Calculated properties

PBE+U gives NaCrVO5 (space group Pmn21) a unit cell volume of 213.0 Å³ and a number of atoms in the cell of 16.
PBEsol gives Ca2Ta2O7 (space group P-1) a volume of the unit cell of 322.8 Å³, a number of formula units Z of 2 and a volume per atom of 14.67 Å³.
LDA predicts that LaLuAl2O6 (space group R32) has a volume of the unit cell (hexagonal axes) of 304.6 Å³ and a number of formula units Z of 3.
r²SCAN+SOC gives ordered Sc0.4In0.6N (space group Imm2) a volume of the unit cell of 302.0 Å³ and a number of atoms in the cell of 20.
r²SCAN+rVV10 gives glaserite-type Rb3LuV2O8 a unit-cell volume of 234.6 Å³, a number of formula units Z of 1 and a volume per atom of 16.76 Å³.
optPBE-vdW gives Li2NbPO6 (space group R-3) a unit-cell volume (hexagonal axes) of 272.9 Å³ and a number of atoms in the cell of 30.
HISS predicts that BaSrCu4 (space group Immm) has a volume of the conventional unit cell of 294.4 Å³ and a number of atoms in the cell of 12.
r²SCAN+U predicts that Mn3Al4Cr2O12 (space group C2/m) has a unit cell volume of 852.6 Å³ and a number of atoms in the cell of 84.
optB88-vdW predicts that TiSn3S5Se3 (space group Pm) has a volume of the unit cell of 287.6 Å³ and a number of formula units Z of 1.
PET-OMat-S (machine-learned potential) predicts that Ge6S3Se2Te (space group P2/m) has a unit-cell volume of 270.1 Å³, a number of formula units Z of 1 and a volume per atom of 22.51 Å³.
r²SCAN+rVV10 gives C11H15NO (space group P-1) a volume of the conventional unit cell (56 atoms) of 474.9 Å³ and a volume per atom of 8.480 Å³.
r²SCAN gives ScNbMo2 (space group Fm-3m) a volume of the conventional unit cell (16 atoms) of 275.7 Å³ and a volume per atom of 17.23 Å³.
HSE06+D3 gives alpha-Ag3VO4 a unit cell volume of 457.0 Å³ and a number of formula units Z of 4.
EAM (force field) gives Ni2Cu3 (space group C2/m) a volume of the unit cell of 116.3 Å³ and a number of atoms in the cell of 10.
PBEsol gives BaAuZnGa2 (space group I-4m2) a unit-cell volume (Z = 2) of 217.7 Å³.
r²SCAN+rVV10 gives Rb4CaCl6 (space group R-3c) a volume of the unit cell (hexagonal axes) of 2097 Å³ and a number of formula units Z of 6.